DFT results

3R-CaGe2(0001) surface, top layer half a plane of Ca, then Ge by r2SCAN -> specific surface energy 1.12 J/m^2
Ag3 P1 Te4(100) surface (Pmn21, orthorhombic), film 8.6 angstroms in thickness by HSE06 -> specific surface energy 0.15 J/m^2
Tc3 W1(111) surface (P42/mmc, tetragonal) by r2SCAN -> specific surface energy 3.04 J/m^2
Ba1 Ga1 Pt1(110) surface (P213, cubic), top layer Ba, then Ba1 Ga1 Pt1 by r2SCAN -> specific surface energy 0.68 J/m^2
F6 W1 Zn1(01-12) surface (R-3, rhombohedral), top layer half a plane of F, then 2 F and ZnW by r2SCAN+U -> specific surface energy 0.33 J/m^2
N3 Sc1 Y2(11-20) surface (P-3m1, trigonal), film 8.4 angstroms in thickness by SOGGA (remark: doubtful: it includes the strain energy of another functional's geometry) -> specific surface energy 2.52 J/m^2
As1 Ni1 Rh1(112) surface (P4/nmm, tetragonal), ISPIN = 1 by r2SCAN -> specific surface energy 1.58 J/m^2
Au1 Ba2 N1(11-20) surface (R3m, rhombohedral), film 7.9 angstroms in thickness by PBEsol+D3(BJ) (remark: doubtful: it includes the strain energy of another functional's geometry) -> specific surface energy 0.80 J/m^2
Ir5 Mo1(131) surface (Cmmm, orthorhombic) by r2SCAN -> specific surface energy 2.61 J/m^2
Be1 Mo2(301) surface (I4/mcm, tetragonal) by r2SCAN -> specific surface energy 3.29 J/m^2
Co1 Er3 I3(100) surface (P21/m, monoclinic), ISPIN = 1 by r2SCAN+rVV10 -> specific surface energy 0.22 J/m^2
Ag1 In1 Se1 Te1(22-3) surface (Cc, monoclinic) by r2SCAN+rVV10 -> specific surface energy 0.46 J/m^2
Sr16Bi8AuSc7O48 (P-1), (100) surface by r2SCAN -> specific surface energy 1.16 J/m^2
Al5 Mg1 Sc4(110) surface (P4/mmm, tetragonal), film 4.5 angstroms in thickness by r2SCAN -> specific surface energy 1.13 J/m^2
S1 Zn2(111) surface (Pa-3, cubic) by r2SCAN -> specific surface energy 0.13 J/m^2
Al2 Bi1 P1(211) surface (I-42d, tetragonal) by r2SCAN+rVV10 -> specific surface energy 0.87 J/m^2
Al1 La3 Mn1 S7(10-10) surface (P63, hexagonal) by r2SCAN -> specific surface energy 0.76 J/m^2
Os1 Ru3 Si2 Zr2(11-20) surface (R3m, rhombohedral) by r2SCAN -> specific surface energy 2.22 J/m^2
CdCr2S4 thiospinel(100) surface by r2SCAN -> specific surface energy 0.85 J/m^2
chalcopyrite LiInTe2 (I-42d), (102) surface by r2SCAN -> specific surface energy 0.36 J/m^2
Ba1 Mg1 O2(02-21) surface (P3121, trigonal) by r2SCAN -> specific surface energy 1.10 J/m^2
PdPt7S8 (P-4), (120) surface by r2SCAN -> specific surface energy 1.01 J/m^2
Ag1 La3 S7 Sn1(0001) surface (P63, hexagonal) by r2SCAN+rVV10 -> specific surface energy 0.86 J/m^2
Sn1 Sr2(001) surface (Pnma, orthorhombic), top layer Sr, then Sn by r2SCAN -> specific surface energy 0.57 J/m^2